First-principles data

Tl<sub>3</sub>Sc<sub>2</sub>PuS<sub>6</sub> in C2/m
functional: r²SCAN
sizes of spin moments (with spin-orbit coupling, Pu): 4.49 μB

YVPt<sub>6</sub> in P4/mmm
functional: r²SCAN
sizes of spin moments (with spin-orbit coupling, V): 1.40 μB

CuOsF<sub>6</sub> in P-31c
functional: r²SCAN+U
sizes of spin moments (with spin-orbit coupling, Cu): 0.23 μB
sizes of spin moments (with spin-orbit coupling, Os): 1.27 μB
net spin moment (with spin-orbit coupling): 2.90 μB per formula unit

MnSe<sub>2</sub>I<sub>12</sub> in C2/m
functional: r²SCAN+U+rVV10
sizes of spin moments (with spin-orbit coupling, Mn): 4.47 μB
net spin moment (with spin-orbit coupling): 4.23 μB per formula unit

Ta<sub>2</sub>FeRh<sub>9</sub> in P4/mmm
functional: r²SCAN
sizes of spin moments (with spin-orbit coupling, Fe): 3.43 μB
net spin moment (with spin-orbit coupling): 3.97 μB per formula unit

CuZn<sub>2</sub>WO<sub>6</sub> in P1
functional: r²SCAN+U
sizes of spin moments (with spin-orbit coupling, Cu): 0.70 μB

NaBaFeAmO<sub>6</sub> in F-43m
functional: r²SCAN+U
sizes of spin moments (with spin-orbit coupling, Fe): 3.81 μB
sizes of spin moments (with spin-orbit coupling, Am): 3.31 μB
net spin moment (with spin-orbit coupling): 7.86 μB per formula unit

VWP<sub>2</sub> in Pmc2<sub>1</sub>
functional: r²SCAN
sizes of spin moments (with spin-orbit coupling, V): 0.50 μB

Cs2AgPuI6 in C2/m
functional: r²SCAN+U
sizes of spin moments (with spin-orbit coupling, Pu): 4.75 μB

NaCePuCl6 in P42nm
functional: r²SCAN+U
sizes of spin moments (with spin-orbit coupling, Ce): 1.21 μB
sizes of spin moments (with spin-orbit coupling, Pu): 5.15 μB
net spin moment (with spin-orbit coupling): 6.85 μB per formula unit

Ba<sub>2</sub>CrSnO<sub>6</sub> in I4/mmm
functional: r²SCAN+U
sizes of spin moments (with spin-orbit coupling, Cr): 1.72 μB

TiFe2Ir in P4/mmm
functional: r²SCAN
sizes of spin moments (with spin-orbit coupling, Ti): 0.56 μB
sizes of spin moments (with spin-orbit coupling, Fe): 2.77 μB
sizes of spin moments (with spin-orbit coupling, Ir): 0.29 μB
net spin moment (with spin-orbit coupling): 4.84 μB per formula unit

PbMn2OsO8 in Cmmm
functional: r²SCAN+U
sizes of spin moments (with spin-orbit coupling, Mn): 3.23 μB
sizes of spin moments (with spin-orbit coupling, Os): 0.30 μB

TlGe2VBr8 in P-3
functional: r²SCAN+U+rVV10
sizes of spin moments (with spin-orbit coupling, V): 1.84 μB

K<sub>3</sub>HgF<sub>7</sub> in Cm
functional: r²SCAN
sizes of spin moments (with spin-orbit coupling, Hg): 0.50 μB
net spin moment (with spin-orbit coupling): 1.97 μB per formula unit

Ba<sub>2</sub>TaWO<sub>6</sub> in Fm-3m
functional: r²SCAN+U
sizes of spin moments (with spin-orbit coupling, W): 1.37 μB

Hf<sub>3</sub>CoIr<sub>2</sub> in Cmmm
functional: r²SCAN
sizes of spin moments (with spin-orbit coupling, Co): 1.67 μB

Mn<sub>3</sub>RuPt<sub>12</sub> in P4/mmm
functional: r²SCAN
sizes of spin moments (with spin-orbit coupling, Mn): 4.08 μB
sizes of spin moments (with spin-orbit coupling, Ru): 2.01 μB
net spin moment (with spin-orbit coupling): 17.28 μB per formula unit

isoferroplatinum (FePt<sub>3</sub>)
functional: r²SCAN
sizes of spin moments (with spin-orbit coupling, Fe): 3.59 μB

Ni6RhPt3 in P21/m
functional: r²SCAN
sizes of spin moments (with spin-orbit coupling, Ni): 0.91 μB
sizes of spin moments (with spin-orbit coupling, Rh): 1.00 μB
sizes of spin moments (with spin-orbit coupling, Pt): 0.39 μB
net spin moment (with spin-orbit coupling): 7.17 μB per formula unit

Mn<sub>3</sub>Sn<sub>2</sub>Ge in P6/mmm
functional: r²SCAN
sizes of spin moments (with spin-orbit coupling, Mn): 2.78 μB
sizes of spin moments (with spin-orbit coupling, Ge): 0.27 μB
net spin moment (with spin-orbit coupling): 7.57 μB per formula unit

Ce<sub>3</sub>MnBi<sub>5</sub> in P6<sub>3</sub>/mcm
functional: r²SCAN+rVV10
sizes of spin moments (with spin-orbit coupling, Ce): 0.98 μB
sizes of spin moments (with spin-orbit coupling, Mn): 4.19 μB
net spin moment (with spin-orbit coupling): 6.97 μB per formula unit

VMnCoIr in Pmmm
functional: r²SCAN
sizes of spin moments (with spin-orbit coupling, V): 0.47 μB
sizes of spin moments (with spin-orbit coupling, Mn): 3.53 μB
sizes of spin moments (with spin-orbit coupling, Co): 1.68 μB
sizes of spin moments (with spin-orbit coupling, Ir): 0.23 μB
net spin moment (with spin-orbit coupling): 5.82 μB per formula unit

LiEu<sub>4</sub>(CN<sub>2</sub>)<sub>3</sub>I<sub>3</sub> in P6<sub>3</sub>/mmc
functional: r²SCAN
sizes of spin moments (with spin-orbit coupling, Eu): 6.74 μB
net spin moment (with spin-orbit coupling): 27.92 μB per formula unit

LiSr<sub>3</sub>PtO<sub>6</sub> in R-3c
functional: r²SCAN
sizes of spin moments (with spin-orbit coupling, Pt): 0.19 μB
net spin moment (with spin-orbit coupling): 0.56 μB per formula unit

Pd2Pt7 in P-31m
functional: r²SCAN
sizes of spin moments (with spin-orbit coupling, Pd): 0.00 μB
sizes of spin moments (with spin-orbit coupling, Pt): 0.00 μB
net spin moment (with spin-orbit coupling): 0.00 μB per formula unit

CsMgNpF<sub>6</sub> in Imma
functional: r²SCAN
sizes of spin moments (with spin-orbit coupling, Np): 3.35 μB

Rb<sub>2</sub>NpTaS<sub>6</sub> in R-3m
functional: r²SCAN+rVV10
sizes of spin moments (with spin-orbit coupling, Np): 1.98 μB

AuF<sub>4</sub> in Fdd2
functional: r²SCAN
sizes of spin moments (with spin-orbit coupling, Au): 0.34 μB

RaGdCuTe3 in Cmcm
functional: r²SCAN+rVV10
sizes of spin moments (with spin-orbit coupling, Gd): 6.98 μB

Co<sub>2</sub>Rh<sub>5</sub>Ir<sub>3</sub> in C2/m
functional: r²SCAN
sizes of spin moments (with spin-orbit coupling, Co): 2.09 μB

Mg2FeIr5B2 in P4/mbm
functional: r²SCAN
sizes of spin moments (with spin-orbit coupling, Fe): 3.24 μB